Calculated properties

[r2SCAN+rVV10] EuI2 (Pnma): computed band gap = 1.2 eV